Simulation summary

Task: estimate the r2SCAN result for tantalum manganese phosphide (Ta₅Mn₄P₄) (I4/m, tetragonal).
Answer: Vzz(Mn) 1.37 ×10²¹ V/m², asymmetry parameter η of the Mn EFG tensor 0.44, Mn quadrupolar coupling magnitude 10.9 MHz, highest zero-field quadrupole resonance frequency of the Mn nuclei 3.16 MHz, Vzz(P) 2.05 ×10²¹ V/m² and asymmetry parameter η of the P EFG tensor 0.43

Q: What does LDA give for NiPtAl₂ intermetallic (Fm3̄m, cubic) (same cell size and shape as NiCuAl₂)?
A: The calculated energy band gap is 0.00 eV.

Task: estimate the PET-OMAD-S (machine-learned potential) result for indium gold antimonide (InAuSb₂) (Pmm2, orthorhombic) (same cell size and shape as InGaSb₂) (remark: doubtful: the cells may differ in a second way, such as a distortion that only some of them made, so their differences needn't come from the stated change).
Answer: frequency of the lowest Γ-point optical mode (negative values denote imaginary frequencies) 37.56 cm⁻¹

Q: What does PBEsol+SOC give for zirconium telluride (ZrTe₄) (P4/mcc, tetragonal)?
A: The room-temperature resistivity is 67.0 μΩ·cm.

Q: What does r2SCAN give for copper vanadium oxide (Cu₃VO₆) (P2₁/c, monoclinic)?
A: The cell volume per atom is 10.6 Å^3/atom.

Task: estimate the r2SCAN result for amorphous Zn57Sn43 oxide (remark: a learned potential made the glass).
Answer: εs 14.949

Q: What does MACE-MPA-0+D3(BJ) (machine-learned potential) give for rhombohedral Sb2Te3 (R-3m) (+0.8% uniaxial strain along [1-100])?
A: The E(ε) − E(0) is 0.223 meV/atom and the uniaxial normal stress (compression negative) is 0.285 GPa.

Task: estimate the HISS result for indium gallium arsenide (In₄Ga₃As₇) (R3m, rhombohedral).
Answer: calculated energy band gap 0.74 eV

Q: What does r2SCAN+U+rVV10 give for francium manganese bromide (FrMnBr₃) (P6₃/mmc, hexagonal)?
A: The ab-plane hole mass is 3.2 m0 and the m*h,∥c is 24 m0.

Task: estimate the r2SCAN+SOC result for magnesium gallium fluoride (MgGa₂F₆) (C2/c, monoclinic).
Answer: spin splitting ΔEVB 0.00 meV, α (VB spin splitting) 0.00 eV Å, conduction band spin-splitting energy 0.00 meV and conduction-band spin-splitting coefficient α 0.00 eV Å

Q: What does HSE06 give for N substituting for O (N_O) in Ba₂(BO₃)Br (P3̄m1, trigonal)?
A: The ε(+/0) − Ev is 0.87 eV, the Ec − ε(+/0) is 4.02 eV, the ε(0/-) − Ev is 2.69 eV and the Ec − ε(0/-) is 2.19 eV.

Q: What does r2SCAN give for silver silicide (Ag₂Si) (R3̄m, rhombohedral) (same cell size and shape as Li₂Si)?
A: The ρλ product along [001] is 28.49 10⁻¹⁶ Ω m².

Task: estimate the r2SCAN+U result for calcium yttrium titanium oxide (Ca₃YTi₄O₁₂) (Pm, monoclinic).
Answer: average vibrational frequency of the calcium atoms 206 cm⁻¹, average vibrational frequency of the yttrium atoms 165 cm⁻¹, average vibrational frequency of the titanium atoms 297 cm⁻¹ and average vibrational frequency of the oxygen atoms 395 cm⁻¹

Task: estimate the r2SCAN result for titanium iron germanide (Ti₂Fe₃Ge) (P6₃/mmc, hexagonal).
Answer: volume-normalized absorption cross section of a small nanosphere in water (400–700 nm) 13 μm²/μm³ and volume-normalized absorption cross section of a small nanosphere in water (700–1350 nm) 3.9 μm²/μm³

Q: What does r2SCAN with HSE06 band edges give for C substituting for As (C_As) in ZnAlAsSe (R3m, rhombohedral)?
A: The ε(0/-) − Ev is 0.08 eV and the Ec − ε(0/-) is 2.34 eV.

Q: What does r2SCAN+rVV10 give for NaSCN·2H₂O (C2/c, monoclinic)?
A: The mean atoms-in-molecules (AIM) charge on Na is 0.89 e, the mean atoms-in-molecules (AIM) charge on C is 0.55 e, the mean atoms-in-molecules (AIM) charge on O is -1.24 e, the mean atoms-in-molecules (AIM) charge on N is -1.45 e, the mean atoms-in-molecules (AIM) charge on H is 0.60 e and the mean atoms-in-molecules (AIM) charge on S is 0.10 e.